With DFT-r2SCAN, we obtain for HfPd₂Cu (space group P4/mmm) an E above hull of 90 meV per atom, an atomisation energy per atom of 5.19 eV/atom, an electronic density of states at the Fermi level N(EF) of 0.28 per eV per atom, a γ_band of 2.68 mJ/(mol K²), a calculated density of 12.08 g/cm3 and a ΔHf (incl. SOC) of -0.574 eV/atom.
With DFT-r2SCAN, we obtain for Sc₂Pd₂Al (space group C2/c) an E above hull of 55 meV per atom, an atomisation energy per atom of 4.81 eV/atom, an electronic density of states at the Fermi level N(EF) of 0.59 per eV per atom, a γ_band of 7.00 mJ/(mol K²) and a calculated density of 6.02 g/cm3.
With DFT-r2SCAN, we obtain for Sc₄Zn₃Al (space group R-3m) an E above hull of 0.0 meV per atom, an atomisation energy per atom of 3.44 eV/atom, an electronic density of states at the Fermi level N(EF) of 0.70 per eV per atom, a γ_band of 13.28 mJ/(mol K²) and a calculated density of 4.47 g/cm3.
With DFT-r2SCAN, we obtain for Ca₂HfSnN₄ (space group P2/m) a Cv(50 K) of 22.4 J/(mol K), a Cv(100 K) of 64.8 J/(mol K), a Cv(200 K) of 128.8 J/(mol K), a Cv(298 K) of 159.2 J/(mol K), a Cv(600 K) of 188.0 J/(mol K) and a Cv(1000 K) of 195.2 J/(mol K).
Calculations on Y5Sc (space group Cm) with DFT-r2SCAN yield an E above hull of 24 meV per atom, an atomisation energy per atom of 4.08 eV/atom, an electronic density of states at the Fermi level N(EF) of 0.86 per eV per atom, a γ_band of 12.12 mJ/(mol K²) and a calculated density of 4.20 g/cm3.
Calculations on Ta2Ni3Ir3 (space group Pmmm) with DFT-r2SCAN yield an E above hull of 33 meV per atom, an atomisation energy per atom of 6.93 eV/atom, an electronic density of states at the Fermi level N(EF) of 0.40 per eV per atom, a γ_band of 7.52 mJ/(mol K²), a calculated density of 17.09 g/cm3 and a ΔHf (incl. SOC) of -0.530 eV/atom.
With DFT-r2SCAN, we obtain for ZrFeRh4Zn2 (space group P4/mmm) an E above hull of 0.0 meV per atom, an atomisation energy per atom of 5.01 eV/atom, an electronic density of states at the Fermi level N(EF) of 0.17 per eV per atom, a γ_band of 3.12 mJ/(mol K²) and a calculated density of 10.03 g/cm3.
Experimentally, AgSnSe2 (Fm-3m) has a formation enthalpy of -124.9 kJ/mol (298 K). Experimentally, AgSnSe2 (cubic, Fm-3m) has a density of 6.98 g/cm³ (X-ray density). Calculations on silver tin diselenide (AgSnSe2) (space group P4/mmm) with DFT-r2SCAN yield an E above hull of 68 meV per atom, an atomisation energy per atom of 3.07 eV/atom, an electronic density of states at the Fermi level N(EF) of 0.49 per eV per atom, a γ_band of 4.64 mJ/(mol K²), a calculated density of 6.84 g/cm3 and a ΔHf (incl. SOC) of -0.263 eV/atom.